| crystal | space group | theory | remark | magnetization M [μ_B/atom] |
|---|---|---|---|---|
| Pt31AuS32 | Immm | DFT (r2SCAN) | - | 0.00 |
| KTiSn2Cl8 | P2/m | r2SCAN+U+rVV10 | - | 0.00 |
| Ti3SnO8 | P2 | DFT (r2SCAN) | - | 0.00 |
| BaMnO2Se | Cmcm | DFT (r2SCAN) | - | 0.00 |
| Sc2Co12Si7 | P-6 | DFT (r2SCAN) | - | 0.00 |
| CsCeSiSe4 | P212121 | DFT (r2SCAN) | the magnetic order is undecided | 0.14 |
| Ga3S4 | Fd-3m | DFT (r2SCAN) | - | 0.00 |
| Gd5Lu3O12 | R-3 | DFT (r2SCAN) | the magnetic order is undecided | 0.35 |
| CaAsP2 | P-1 | DFT (r2SCAN) | - | 0.00 |
| Pt2AgGa | P4/mmm | DFT (r2SCAN) | - | 0.00 |
| SrLaMnNbO6 | Pc | r2SCAN+U | - | 0.00 |
| Ag3CrF6 | R-3c | DFT (r2SCAN) | the magnetic order is undecided | 0.30 |
| Zr2Ti2PbGa | I4mm | DFT (r2SCAN) | - | 0.37 |
| Cr2FeNi | Pmmm | DFT (r2SCAN) | - | 0.91 |
| Ti2V2C3 | C2/c | DFT (r2SCAN) | - | 0.00 |
| AlPuF6 | Fm-3m | r2SCAN+U | - | 0.62 |